compound & space group & system & method & remark & formation energy [eV/atom] \\
\hline
CTaZr2 & R-3m & - & DFT (r2SCAN) & - & -0.35 \\
AlCInTi2 & P4/mmm & - & DFT (PBEsol) & - & -0.38 \\
Mo2Ni5Rh & Amm2 & - & DFT (PBEsol) & - & -0.10 \\
Cl5OReTl2 & I4mm & - & r2SCAN+rVV10 & - & -1.18 \\
GexCr1−xTe (x = 0.633) & R3m & randomly substituted solid solution & r2SCAN+rVV10 & - & -0.12 \\
OsSc2Zn & Fm-3m & - & DFT (r2SCAN) & - & -0.47 \\
MgRhSc2 & P4/mmm & - & DFT (LDA) & - & -0.54 \\
C10H10FeN4O10 & P-1 & - & r2SCAN+rVV10 & - & -0.71 \\
Cd4PbS3Se2 & Imm2 & - & PET-OMat-S+D3(BJ) (machine-learned potential) & - & -0.56 \\
BaMgCdAs2 & P3m1 & - & r2SCAN+rVV10 & - & -0.98 \\
BaGa2Ge2 & I4/mmm & - & mBEEF & - & -0.37 \\
Ag2CuPt & P4mm & - & PBEsol+SOC & doubtful: it includes the strain energy of another functional's geometry & -0.01 \\
Cs2GeSb4Zn3 & C222 & - & DFT (r2SCAN) & - & -0.30 \\
Hf2Pd3CuAl2 & P3m1 & - & DFT (r2SCAN) & - & -0.72 \\
C2MoTi & R-3m & - & DFT (r2SCAN) & - & -0.52 \\
Ca2ScPt7Ge3 & I-4m2 & - & DFT (r2SCAN) & - & -0.98 \\
W4Mn3 & P6/mmm & - & DFT (r2SCAN) & - & 0.14 \\
C12H14Cl2O5S & P-1 & - & r2SCAN+rVV10 & - & -0.37 \\
MoPtSnTe6 & P3m1 & - & DFT (r2SCAN) & doubtful: it includes the strain energy of another functional's geometry & -0.16 \\
Al2NiTi6 & P-62m & - & DFT (r2SCAN) & - & -0.31 \\
In2Te4Zn & I-4 & - & r2SCAN0 & - & -0.61 \\
As4Cd2Ge & Pnma & - & hybrid DFT (HSE06) & doubtful: it includes the strain energy of another functional's geometry & -0.15 \\
GeNiPdSi & Pmn21 & - & PET-OMat-S (machine-learned potential) & - & -0.39 \\
LaCuO2 & P63/mmc & - & DFT (PBEsol) & - & -2.33 \\
PuSe3Tl2 & C2/m & - & r2SCAN+rVV10 & - & -1.05 \\
AuGeSrZn2 & I4mm & - & DFT (r2SCAN) & - & -0.53 \\
Cu5Pt6Sc & P2/m & - & DFT (r2SCAN) & - & -0.43 \\
Cl7Hg3Rb & C2/m & - & r2SCAN+rVV10 & - & -1.11 \\
GeMn3Ti2 & P63/mmc & - & DFT (r2SCAN) & - & -0.29 \\
InO6Y3 & Ia-3 & - & DFT (r2SCAN) & - & -3.34 \\
MoScV4 & F-43m & - & DFT (r2SCAN) & - & 0.14 \\
N3TiVZr & P-3m1 & P-3m1-ordered, unlike-pair fraction 0% & optB86b-vdW & doubtful: it includes the strain energy of another functional's geometry & -1.66 \\